Simulation summary

A self-trapped hole (STH) in rubidium thorium molybdenum oxide (Rb₄ThMo₄O₁₆) [C2/c] was studied in DFT-r2SCAN, where its trapping energy equals 0.89 eV, its level above valence band equals 2.58 eV and its distortion energy equals 1.69 eV.